Simulation summary

crystal & symmetry & case & method & result \\
\hline
Cu3Au-type Ir₃Ti & - & (111) surface, 11.1 Å film & PBEsol+DMFT & largest paramagnetic-state d-shell local moment at long times 0.093 Bohr magnetons; instantaneous d-shell moment (maximum over sites) 1.567 Bohr magnetons; effective mass enhancement 1.027 \\
Sn₄V & I4̄2m, no. 121 & +2% uniaxial strain along [100] & PBEsol+DMFT & largest paramagnetic-state d-shell local moment at long times 0.920 Bohr magnetons; instantaneous d-shell moment (maximum over sites) 2.136 Bohr magnetons; effective mass enhancement 1.681 \\
Pd₆YSb & P4/mmm, no. 123 & -1.2% uniaxial strain along [001] & PBEsol+DMFT & largest paramagnetic-state d-shell local moment at long times 0.019 Bohr magnetons; instantaneous d-shell moment (maximum over sites) 0.681 Bohr magnetons; effective mass enhancement 1.025 \\
Rh₂YP₂ & P4/nmm, no. 129 & +2% uniaxial strain along [001] & PBEsol+DMFT & largest paramagnetic-state d-shell local moment at long times 0.083 Bohr magnetons; instantaneous d-shell moment (maximum over sites) 1.214 Bohr magnetons; effective mass enhancement 1.079 \\
CoRu₃Sc₂ & R3̄m, no. 166 & +2% uniaxial strain along [0001], other dimensions held & PBEsol+DMFT & largest paramagnetic-state d-shell local moment at long times 0.344 Bohr magnetons; instantaneous d-shell moment (maximum over sites) 1.532 Bohr magnetons; effective mass enhancement 1.331 \\
SrLaTi2O6 & Pmn21 & neutral La-on-Sr antisite, 40-atom cell & PBEsol+DMFT & largest paramagnetic-state d-shell local moment at long times 0.258 Bohr magnetons; instantaneous d-shell moment (maximum over sites) 1.299 Bohr magnetons \\
Co₃Mn & R3̄m, no. 166 & on the lattice of RuCo3 & PBEsol+DMFT & largest paramagnetic-state d-shell local moment at long times 3.060 Bohr magnetons; instantaneous d-shell moment (maximum over sites) 3.366 Bohr magnetons \\
HfZrNiCo & F-43m & on the lattice of HfZrRuCo & PBEsol+DMFT & largest paramagnetic-state d-shell local moment at long times 0.456 Bohr magnetons; instantaneous d-shell moment (maximum over sites) 1.525 Bohr magnetons; effective mass enhancement 1.418 \\
RhCoNi4Al6 & Pmm2 & neutral Ni vacancy (site 2 of 4), 24-atom cell & PBEsol+DMFT & largest paramagnetic-state d-shell local moment at long times 0.355 Bohr magnetons; instantaneous d-shell moment (maximum over sites) 1.354 Bohr magnetons \\
Al₄GaFe₅ & P4/mmm, no. 123 & (110) surface, 6.0 Å film & PBEsol+DMFT & largest paramagnetic-state d-shell local moment at long times 1.449 Bohr magnetons; instantaneous d-shell moment (maximum over sites) 2.120 Bohr magnetons; effective mass enhancement 2.869 \\
chromium(III) hydride & Pm3̄m, no. 221 & - & PBEsol+DMFT & largest paramagnetic-state d-shell local moment at long times 1.906 Bohr magnetons; instantaneous d-shell moment (maximum over sites) 2.596 Bohr magnetons \\
Ga₂CuRh₄Cr & P4/mmm, no. 123 & at 2.5 GPa & PBEsol+DMFT & largest paramagnetic-state d-shell local moment at long times 2.965 Bohr magnetons; instantaneous d-shell moment (maximum over sites) 3.296 Bohr magnetons \\
Al₄FeV₃Mn₈ & Pm3̄m, no. 221 & - & PBEsol+DMFT & largest paramagnetic-state d-shell local moment at long times 1.956 Bohr magnetons; instantaneous d-shell moment (maximum over sites) 2.372 Bohr magnetons \\
CoNbZrSi₂ & I4̄m2, no. 119 & iron substituting for cobalt, 1 in 5 & PBEsol+DMFT & largest paramagnetic-state d-shell local moment at long times 1.688 Bohr magnetons; instantaneous d-shell moment (maximum over sites) 2.275 Bohr magnetons \\
Al₇Cr & Fm3̄m, no. 225 & neutral nitrogen interstitial, 32-atom cell & PBEsol+DMFT & largest paramagnetic-state d-shell local moment at long times 3.244 Bohr magnetons; instantaneous d-shell moment (maximum over sites) 3.529 Bohr magnetons \\
Co₂MnLu₂ & Immm, no. 71 & on the lattice of Y2MnCo2 & PBEsol+DMFT & largest paramagnetic-state d-shell local moment at long times 2.925 Bohr magnetons; instantaneous d-shell moment (maximum over sites) 3.242 Bohr magnetons \\